DFT results

Within HSE06, rhombohedral Be₄ZnTe₄S (R3m) is found to have a calculated least direct gap of 2.42 eV, a calculated band gap with spin-orbit coupling of 2.11 eV, a density of 4.89 g/cm³ and an energy above competing phases of 59 meV/atom.
Within r²SCAN, tetragonal Zn₂IrNi (P4/mmm) is found to have a states at the Fermi level per eV per atom of its element (Ni 3d) of 0.48, a states at the Fermi level per eV per atom of its element (Ir 5d) of 0.38 and a states at the Fermi level per eV per atom of its element (Zn 3d) of 0.015.
Within r²SCAN, K8Au6O (R-3) is found to have an electrons per atom (filled shells, K 3p) of 6.0, a band centre from the valence band top (filled shells, K 3p) of -13.81 eV, an electrons per atom (filled shells, Au 5d) of 9.9, a band centre from the valence band top (filled shells, Au 5d) of -2.63 eV, an electrons per atom (filled shells, O 2p) of 5.4 and a band centre from the valence band top (filled shells, O 2p) of -0.13 eV.
Within r2SCAN+D3(BJ), tetragonal VAuBeO₄ (I4̄) (remark: doubtful) is found to have a mean electronic relative permittivity of 5.333 and a long-wavelength refractive index (mean over directions) of 2.309.
MgCdTe2 (Pmc21) was studied in SOGGA11-X, where its calculated widest gap near the Fermi level equals 3.988 eV and its calculated gap between filled and empty levels equals 3.988 eV.
Within r²SCAN, orthorhombic Ru₄La₃P₄ (Immm) is found to have a plasma frequency of 2.88 eV, a rms Fermi velocity of 2.95 ×10⁵ m/s, a resistivity times mean free path of 19.7 ×10⁻¹⁶ Ω m², a lowest plasma frequency of 1.94 eV, a highest plasma frequency of 3.47 eV and a resistivity times mean free path along best axis of 14.9 ×10⁻¹⁶ Ω m².
monoclinic Ga₂Au₂Te₃Se (C2) (-3.6% biaxial strain in the (001) plane, other dimensions held) was studied in SevenNet-l3i5 (machine-learned potential), where its energy relative to the unstrained cell equals 26.12 meV/atom and its mean in-plane stress, positive in tension equals -4.127 GPa.
monoclinic Al₃SbO₆ (C2/m) was studied in r2SCAN+rVV10, where its formation energy equals -2.87 eV/atom.
Within r²SCAN, orthorhombic Co₃Mn₂Si (Cmmm) is found to have a largest atomic moment of 3.30 μB, a magnetisation of 1.59 T, a size of the spin polarisation at Fermi level of 71 % and a lead of parallel spins over the best other order of 41 meV per magnetic atom.
Within r²SCAN, trigonal SrBaTe₂O₈ (P3̄m1) is found to have an elastic constant C33 of 68.72 GPa, an elastic constant C44 of 12.63 GPa, a Poisson's ratio (Hill average) of 0.381, a longitudinal speed of sound in a polycrystal of 3.918 km/s, a transverse speed of sound in a polycrystal of 1.720 km/s and an elastic Debye temperature of 211.0 K.
monoclinic MnKFrCl₄ (P2₁/m) was studied in r2SCAN+U+rVV10, where its distance to the next valence band of its spin equals 0.11 eV.
SrMo3O6(PO4)2 (P21/m) (at 300 K) was studied in r2SCAN+U, where its lattice thermal conductivity within one 100 nm grain (a) equals 1.0 W/(m K).
hexagonal Tl₂SiF₆ (P6₃mc) was studied in r²SCAN, where its mean surface energy of the equilibrium shape equals 0.16 J/m², its elongation of the equilibrium shape equals 1 and its formation energy of a 5 nm particle equals -2.849 eV per atom.
hexagonal Zn₃LaN₃ (P6₃/mmc) was studied in r²SCAN, where its electronic permittivity by r2SCAN equals 7.91.
tetragonal SnIn₂ZnP₄ (I4̄2m) was studied in r²SCAN, where its electron effective mass equals 0.10 m_e.
Within r2SCAN+rVV10, PtSbS4 (C2/m) is found to have an elastic constant (C46) of 0.0 GPa.
TaPd6Ga (P4/mmm) was studied in r²SCAN, where its quadrupole coupling size (Ga) equals 1.79 MHz and its highest NQR line (Ga) equals 0.896 MHz.
The Vac_Cu defect in monoclinic Cu₂Sr₄O₇ (P2₁/c) (in equilibrium with the phases into which the crystal would decompose) was studied in r2SCAN with HSE06 band edges, where its formation energy with Fermi level at valence band top (charge 0) equals 2.39 eV, its formation energy with Fermi level at valence band top (charge -1) equals 3.83 eV and its formation energy with Fermi level at valence band top (charge -2) equals 6.12 eV.
Sr4Bi3SbO12 (P-1) was studied in r²SCAN, where its magnetic moment equals 0.00 μB/atom.
Within r2SCAN+rVV10, C8H7N3 (P21/c) is found to have a volume of 9.1 Å³/atom.
tetragonal GaNi₂Zr₂ (P4/mbm) was studied in r²SCAN, where its reflectance (450 nm) equals 52 %, its reflectance (550 nm) equals 54 %, its reflectance (633 nm) equals 51 % and its reflectance (650 nm) equals 52 %.
Within r²SCAN, tetragonal PtTaSr (P4/nmm) is found to have a resistivity from phonons at 300 K (in the basal plane) of 30.51 μΩ cm, a resistivity from phonons at 300 K (along c) of 204.8 μΩ cm, an electron-phonon coupling constant λ of 0.414 and an electrons' mean free path at 300 K of 4.545 nm.
monoclinic Pt₂Pd₃Rh₂ (C2/m) was studied in r²SCAN, where its mean Bader basin volume (Rh) equals 14.1 Å³, its mean Bader basin volume (Pd) equals 14.5 Å³ and its mean Bader basin volume (Pt) equals 16.1 Å³.
Within r2SCAN with HSE06 band edges, Ba vacancy in Ba3(PO4)2 (R-3m) (site 6c at 0 0 0.21, in the growth that favours it most) is found to have a formation energy with Fermi level in mid gap of -2.00 eV.
Within r²SCAN, orthorhombic Cu₂Y₃Si₃ (Cmcm) is found to have a mean interband ε2 from 800 to 2500 nm of 26.
Ag2HfF6 (P-62m) was studied in r²SCAN, where its vibrational free energy (50 K) equals 44 meV/atom, its vibrational free energy (100 K) equals 41 meV/atom, its vibrational free energy (200 K) equals 25 meV/atom, its vibrational free energy (298 K) equals 0.0 meV/atom, its vibrational free energy (600 K) equals -117 meV/atom and its vibrational free energy (1000 K) equals -329 meV/atom.
tetragonal ZnPt₆Sc (P4/mmm) was studied in r²SCAN, where its calculated band gap equals 0.00 eV.
triclinic C₂₁H₁₂ClN₃O (P1̄) was studied in r2SCAN+rVV10, where its electrons per atom (filled shells, N 2p) equals 3.5, its band centre from the valence band top (filled shells, N 2p) equals -3.68 eV, its electrons per atom (filled shells, Cl 3p) equals 5.1 and its band centre from the valence band top (filled shells, Cl 3p) equals -3.36 eV.
tetragonal MgAs₄ (P4₁2₁2) was studied in r2SCAN + SOC, where its valence spin splitting equals 29 meV, its valence spin splitting coefficient α equals 0.35 eV Å and its conduction spin splitting equals 16 meV.
Within r2SCAN and PBEsol+U, monoclinic MnMgCa₂Se₄ (P2/m) is found to have a static dielectric constant of 16.0.
Within r²SCAN, PaRuP (P-6m2) is found to have a reflectance (450 nm) of 56 %, a reflectance (550 nm) of 52 %, a reflectance (633 nm) of 55 % and a reflectance (650 nm) of 54 %.
tetragonal AlZn₃Rh₄ (I4/mmm) was studied in WC, where its formation energy equals -0.67 eV/atom.